| crystal | symmetry | case | functional | result |
|---|---|---|---|---|
| Bi<sub>2</sub>In<sub>3</sub>Sr<sub>2</sub> | C2/m | - | r²SCAN+rVV10 | principal component of the electric field gradient at the strontium site -2.11 ×10²¹ V/m²; quadrupole asymmetry parameter for strontium 0.63; Sr quadrupolar coupling constant C<sub>Q</sub> (absolute value) 15.6 MHz; highest Sr NQR frequency 2.51 MHz; principal component of the electric field gradient at the bismuth site 34.5 ×10²¹ V/m²; quadrupole asymmetry parameter for bismuth 0.82 |
| In<sub>2</sub>PdNi | Pmm2 | (001) biaxial strain, ε = +1% | r²SCAN+rVV10 | calculated bandgap energy 0.00 eV |